| Formula | Space group | Functional | Optical absorption per unit volume of a small spherical particle in water between 400 and 700 nm [μm²/μm³] | Optical absorption per unit volume of a small spherical particle in water between 700 and 1350 nm [μm²/μm³] |
|---|---|---|---|---|
| tetragonal Ta3Cr2Ru | No. 123 | r²SCAN | 8.5 | 4.1 |